formula & space group & functional & result \\
\hline
trigonal K2SiH6 & - & rMS-RPBEl & unit cell volume 130.6 Å³; number of formula units Z 1 \\
monoclinic ordered TlIn0.75Al0.25S2 & Cc & r²SCAN+rVV10 & cell volume V 1716 Å³; number of atoms in the cell 64 \\
InAlO3 & Cm & DFT (PBEsol) & unit cell volume (Z = 4) 228.2 Å³; volume per atom 11.41 Å³ \\
MnFe2Ni & P4/mmm & MEAM (force field) & unit cell volume (Z = 1) 47.20 Å³ \\
hexagonal Zr2AlO & P63/mmc & DFT (PBEsol) & volume of the conventional unit cell (Z = 2) 125.8 Å³ \\
Ta4CN & C2/m & HISS & conventional cell volume 160.6 Å³; number of formula units Z 2 \\
monoclinic Bi2Mg8O11 & P2 & r²SCAN+U & cell volume (Z = 3) 718.2 Å³ \\
rhombohedral InS & R3m & PBE+D3(BJ) & cell volume (hexagonal axes, 12 atoms) 314.2 Å³ \\